Computed values

## tetragonal CaO₄Se (I-4, #82)
MACE-MPA-0 (machine-learned potential) results
remark: doubtful: it relaxed to a cell whose proportions differ from the given one's by over 8%
elastic stiffness coefficient c44: 3.04 GPa
Hill-averaged Poisson ratio: 0.391
polycrystalline longitudinal sound velocity: 2.706 km/s
polycrystalline transverse sound velocity: 1.144 km/s
Debye characteristic temperature from elastic data: 133.1 K

## SiBiSe3 (P-31m)
PET-OMAD-S+D3(BJ) (machine-learned potential) results
elastic stiffness coefficient c44: 14.65 GPa
Hill-averaged Poisson ratio: 0.291

## CoAl2 (Fm-3m)
HISS results
elastic stiffness coefficient c44: 47.52 GPa
Hill-averaged Poisson ratio: 0.326
polycrystalline longitudinal sound velocity: 6.862 km/s
polycrystalline transverse sound velocity: 3.488 km/s
Debye characteristic temperature from elastic data: 478.8 K

## tetragonal AsIrY (I4₁md, #109)
PET-MAD-S 1.6 (machine-learned potential) results
elastic stiffness coefficient c44: 33.70 GPa
maximum zone-centre vibrational frequency of the computational cell: 268.3 cm^-1
Hill-averaged Poisson ratio: 0.391
polycrystalline longitudinal sound velocity: 4.267 km/s
polycrystalline transverse sound velocity: 1.808 km/s
Debye characteristic temperature from elastic data: 223.6 K

## trigonal Co₄Fe₂MnPt₂ (P3m1, #156)
PET-OMat-S (machine-learned potential) results
elastic stiffness coefficient c44: 16.41 GPa
Hill-averaged Poisson ratio: 0.402
polycrystalline longitudinal sound velocity: 4.199 km/s
polycrystalline transverse sound velocity: 1.701 km/s
Debye characteristic temperature from elastic data: 246.2 K

## trigonal ScSiTe₃ (P-31m, #162)
PET-OMat-S+D3(BJ) (machine-learned potential) results
elastic stiffness coefficient c44: 15.70 GPa
Hill-averaged Poisson ratio: 0.206

## tetragonal AlCu₂Ni (P4/mmm, #123)
SevenNet-l3i5 (machine-learned potential) results
elastic stiffness coefficient c44: 69.53 GPa
Hill-averaged Poisson ratio: 0.359

## rhombohedral Ge₄In₃O₁₄Y (R-3m, #166)
MACE-MPA-0 (machine-learned potential) results
elastic stiffness coefficient c44: 96.60 GPa
Hill-averaged Poisson ratio: 0.301
polycrystalline longitudinal sound velocity: 6.862 km/s
polycrystalline transverse sound velocity: 3.661 km/s
Debye characteristic temperature from elastic data: 545.9 K

## Y2STeH2 (P-3m1)
SevenNet-l3i5 (machine-learned potential) results
elastic stiffness coefficient c44: 44.34 GPa
Hill-averaged Poisson ratio: 0.273
polycrystalline longitudinal sound velocity: 5.241 km/s
polycrystalline transverse sound velocity: 2.928 km/s
Debye characteristic temperature from elastic data: 373.1 K

## trigonal CoGe₂Hf₂Pd (P3m1, #156)
MACE-MPA-0 (machine-learned potential) results
elastic stiffness coefficient c44: 72.37 GPa
Hill-averaged Poisson ratio: 0.311
polycrystalline longitudinal sound velocity: 4.452 km/s
polycrystalline transverse sound velocity: 2.332 km/s
Debye characteristic temperature from elastic data: 304.7 K

## CoMn (P-3m1)
PET-OMat-S (machine-learned potential) results
elastic stiffness coefficient c44: 75.97 GPa
Hill-averaged Poisson ratio: 0.178
polycrystalline longitudinal sound velocity: 5.112 km/s
polycrystalline transverse sound velocity: 3.198 km/s
Debye characteristic temperature from elastic data: 461.3 K

## Cs2HgSe (Fm-3m)
PBEsol results
elastic stiffness coefficient c44: 12.78 GPa
Hill-averaged Poisson ratio: 0.284
polycrystalline longitudinal sound velocity: 2.143 km/s
polycrystalline transverse sound velocity: 1.177 km/s
Debye characteristic temperature from elastic data: 116.4 K

## hexagonal HLaS (P-6m2, #187)
PET-OMAD-S (machine-learned potential) results
elastic stiffness coefficient c44: 20.80 GPa
Hill-averaged Poisson ratio: 0.310
polycrystalline longitudinal sound velocity: 4.338 km/s
polycrystalline transverse sound velocity: 2.275 km/s
Debye characteristic temperature from elastic data: 290.3 K

## L11 PtPd (R-3m)
PET-OMAD-S (machine-learned potential) results
elastic stiffness coefficient c44: 38.18 GPa
Hill-averaged Poisson ratio: 0.397
polycrystalline longitudinal sound velocity: 4.263 km/s
polycrystalline transverse sound velocity: 1.761 km/s
Debye characteristic temperature from elastic data: 242.1 K

## trigonal La₄S₃Sb₂ (P-3m1, #164)
rVV10 results
elastic stiffness coefficient c44: 0.99 GPa

## tetragonal CuGaMo₄ (I422, #97)
PET-OMat-S (machine-learned potential) results
elastic stiffness coefficient c44: 78.62 GPa
Hill-averaged Poisson ratio: 0.363
polycrystalline longitudinal sound velocity: 5.216 km/s
polycrystalline transverse sound velocity: 2.417 km/s
Debye characteristic temperature from elastic data: 327.2 K

## trigonal F₂O₆P₂Te (P-3, #147)
SevenNet-l3i5+D3(BJ) (machine-learned potential) results
elastic stiffness coefficient c44: 15.63 GPa
Hill-averaged Poisson ratio: 0.205

## tetragonal CoHfSi₂Ti (I-4m2, #119)
MACE-MPA-0 (machine-learned potential) results
elastic stiffness coefficient c44: 29.25 GPa
Hill-averaged Poisson ratio: 0.406

## trigonal CInNbV (P-3m1, #164)
PET-OMAD-S (machine-learned potential) results
elastic stiffness coefficient c44: 95.43 GPa
Hill-averaged Poisson ratio: 0.249
polycrystalline longitudinal sound velocity: 5.820 km/s
polycrystalline transverse sound velocity: 3.364 km/s
Debye characteristic temperature from elastic data: 458.3 K

## tetragonal AuHfMoZr (P4mm, #99)
SevenNet-0 (machine-learned potential) results
remark: doubtful: it relaxed to a cell whose proportions differ from the given one's by over 8%
elastic stiffness coefficient c44: 21.89 GPa
Hill-averaged Poisson ratio: 0.427
polycrystalline longitudinal sound velocity: 4.032 km/s
polycrystalline transverse sound velocity: 1.436 km/s
Debye characteristic temperature from elastic data: 180.4 K

## trigonal CdS₃Te₃Zn₅ (P3m1, #156)
PET-OMAD-S (machine-learned potential) results
elastic stiffness coefficient c44: 17.92 GPa
Hill-averaged Poisson ratio: 0.322
polycrystalline longitudinal sound velocity: 4.034 km/s
polycrystalline transverse sound velocity: 2.068 km/s
Debye characteristic temperature from elastic data: 237.8 K

## hexagonal Cu₂Sc₃Zn₃ (P-62m, #189)
PET-OMAD-S (machine-learned potential) results
elastic stiffness coefficient c44: 51.19 GPa
Hill-averaged Poisson ratio: 0.324
polycrystalline longitudinal sound velocity: 4.793 km/s
polycrystalline transverse sound velocity: 2.444 km/s
Debye characteristic temperature from elastic data: 318.9 K

## ZrCo6P4 (P-6m2)
SevenNet-0 (machine-learned potential) results
elastic stiffness coefficient c44: 69.21 GPa
Hill-averaged Poisson ratio: 0.357
polycrystalline longitudinal sound velocity: 6.082 km/s
polycrystalline transverse sound velocity: 2.869 km/s
Debye characteristic temperature from elastic data: 425.9 K

## ScRhNiZn (F-43m)
PBEsol results
elastic stiffness coefficient c44: 77.42 GPa
Hill-averaged Poisson ratio: 0.390